Simulation summary

DFT-r2SCAN predicts that rhombohedral Sn₂Si₂CGe₃ [#160] has a volume of the conventional unit cell (hexagonal axes, Z = 3) of 529.3 Å³.
DFT-PBEsol predicts that orthorhombic ordered InP₀.₂₅Sb₀.₇₅ [#23] has a volume of the conventional unit cell of 401.5 Å³ and a number of atoms in the cell of 16.